compound; space group; method; B0 [GPa]
RbCuF3; I4/mcm; r2SCAN; 51
TiGeO4; Cmmm; r2SCAN; 241